Simulation summary

Calculations on eulytine-type Bi$_4$Ge$_3$O$_{12}$ (110) on top of rhombohedral LaAlO$_3$ (11-20) with r2SCAN+rVV10 yield an ideal work of separation (W$_{sep}$) of 1.32 J/m^2, a minimum interfacial distance of 1.84 Å and an interface dipole of -1.09 eV. With r2SCAN+rVV10, we obtain for cubic CdSe (100) on top of cubic ZnTe (100), lattice match 2 an ideal work of adhesion of 1.70 J/m^2, a minimum distance across the interface of 2.48 Å and an interface dipole of 0.10 eV. With r2SCAN+rVV10, we obtain for cubic Cu$_3$TaS$_4$ (110) on top of hexagonal WS$_2$ (0001) an ideal work of separation (W$_{sep}$) of 0.382 J/m^2, a minimum interfacial distance of 2.20 Å and an interface dipole of 0.456 eV. Calculations on cubic Si (110) on top of orthorhombic perovskite YScO$_3$ (100) with r2SCAN+rVV10 yield an ideal work of separation (W$_{sep}$) of 1.54 J/m^2, a minimum interfacial distance of 1.75 Å and an interface dipole of 2.81 eV. With r2SCAN+rVV10, we obtain for cubic Si (110) on top of cubic K$_2$SiF$_6$ (110) an ideal work of separation (W$_{sep}$) of 0.22 J/m^2, a minimum interfacial distance of 1.95 Å and an interface dipole of 1.75 eV. Calculations on Imm2 Cu2SnTe3(010) on Fm-3m PmPo(100) with r2SCAN+rVV10 yield an ideal work of separation (W$_{sep}$) of 1.07 J/m^2, a minimum interfacial distance of 3.00 Å and a ΔΦ (Cu$_2$SnTe$_3$ relative to PmPo) of 1.36 eV. Calculations on tetragonal TaO$_2$ (101) on top of cubic ScPtSb (110) with r2SCAN+rVV10 (remark: this method failed a lab check: work of separation) yield an ideal work of separation (W$_{sep}$) of 1.49 J/m^2. With r2SCAN+rVV10, we obtain for CoAl (110)/W$_2$C (111) a separation work of 3.48 J/m^2, a work of adhesion (limited to the metal's work of cohesion) of 3.48 J/m^2, a wetting angle θ of 73 deg and an interface spacing of 1.76 Å. With r2SCAN+rVV10, we obtain for tetragonal AgInS$_2$ (110) on top of orthorhombic GeS (100) an ideal work of separation (W$_{sep}$) of 0.34 J/m^2, a minimum interfacial distance of 2.73 Å and an interface dipole of 0.57 eV. Calculations on tetragonal CoPt (001) on top of cubic MgSe (100) with r2SCAN+rVV10 (remark: this method failed a lab check: work of separation) yield an ideal work of separation (W$_{sep}$) of 1.58 J/m^2. Calculations on W(110) on W2C(101) (ζ-Fe2N structure) with r2SCAN+rVV10 yield a separation work of 5.03 J/m^2, a work of adhesion (limited to the metal's work of cohesion) of 5.03 J/m^2, a wetting angle θ of 73 deg and an interface spacing of 1.52 Å. With r2SCAN+rVV10, we obtain for Fm-3m ZrN(100) on Fm-3m Cs2TeCl6(100) (remark: this method failed a lab check: work of separation) an ideal work of separation (W$_{sep}$) of 0.429 J/m^2.